First-principles data

Q: What does Meep, on r2SCAN give for Bi<sub>2</sub>Ir<sub>2</sub>O<sub>7</sub> (bismuth iridate) (Fd-3m)?
A: The wire-grid extinction ratio at 248 nm is 42.6 dB and the wire-grid transmittance at 248 nm is 42 %.

Task: estimate the Meep, on r2SCAN result for Fe4GeAs3 (R3).
Answer: wire-grid extinction ratio at 248 nm 30.1 dB and wire-grid transmittance at 248 nm 49 %